DFT results

r²SCAN gives V2NiGa [P4/mmm] a mass per unit volume of 7.48 g/cm^3.
r²SCAN gives FeNiRh4Al2 [P4/mmm, no. 123] a mass per unit volume of 9.20 g/cm^3.
r²SCAN predicts that Na2Ir3O9 [Cmcm, no. 63] has a mass per unit volume of 7.54 g/cm^3, an energy above the convex hull of competing phases of 41 meV per atom, a cohesion energy of 4.52 eV atom⁻¹ and a DOS(E_F) of 0.34 per eV per atom.
a learned potential gives Si0.7Ta0.3O2.15 glass a ρ_mass of 3.632 g/cm^3, a number density (ρ_N) of 63.624 atoms/nm³ and an average cation coordination number of 4.347.
r²SCAN gives GdNi7O12 [Im-3, no. 204] a mass per unit volume of 6.87 g/cm^3, an energy above the convex hull of competing phases of 30 meV per atom, a cohesion energy of 4.92 eV atom⁻¹ and a DOS(E_F) of 0.15 per eV per atom.
r²SCAN gives PbScAlS4 [C2/m] a mass per unit volume of 3.93 g/cm^3 and a cohesion energy of 4.58 eV atom⁻¹.
r²SCAN predicts that La2ReO5 [I4/m, no. 87] has a mass per unit volume of 7.49 g/cm^3, an energy above the convex hull of competing phases of -48 meV per atom and a cohesion energy of 6.77 eV atom⁻¹.
r²SCAN predicts that Al2O3 [Pbam, no. 55] has a mass per unit volume of 2.81 g/cm^3 and a cohesion energy of 6.38 eV atom⁻¹. Measurements on Al2O3 (phase not stated) find a density of 3.97 g/cm³ (298 K, fiber) and a cohesive energy of 3076 kJ/mol, or 6.3761 eV per atom (298.15 K, enthalpy of atomisation at 298 K).
a learned potential predicts that amorphous Mg54Si46 oxynitride with 39% N has a ρ_mass of 2.824 g/cm^3, a number density (ρ_N) of 84.651 atoms/nm³ and an average cation coordination number of 4.423.
r²SCAN predicts that MgZn10In [Pmmm, no. 47] has a mass per unit volume of 6.67 g/cm^3.
a learned potential predicts that melt-quenched amorphous silicon lanthanum oxide (La/(Si+La) = 0.49) has a ρ_mass of 4.487 g/cm^3, a number density (ρ_N) of 67.385 atoms/nm³ and an average cation coordination number of 5.614.
r²SCAN gives Na2Sr2Nb6W3Te3O36 [P-3m1, no. 164] a mass per unit volume of 5.37 g/cm^3, an energy above the convex hull of competing phases of 79 meV per atom and a cohesion energy of 5.71 eV atom⁻¹.
r2SCAN+U predicts that monoclinic CuO [C2/c, no. 15] has a mass per unit volume of 6.15 g/cm^3 and an energy above the convex hull of competing phases of -148 meV per atom. Experimentally, it has a density of 6.5 g/cm³ (298 K).
r2SCAN+rVV10 predicts that MoGeBi [Pm, no. 6] has a mass per unit volume of 9.31 g/cm^3, an energy above the convex hull of competing phases of 125 meV per atom, a cohesion energy of 4.20 eV atom⁻¹ and a DOS(E_F) of 0.34 per eV per atom.
HSE gives Sr2La2MgTi3O12 [P1] a mass per unit volume of 5.63 g/cm^3 and an energy above the convex hull of competing phases of 18 meV per atom.
r2SCAN+rVV10 predicts that amorphous Sn44Al35In21 oxide (remark: a learned potential made the glass) has a dens. of 5.61 g/cm^3.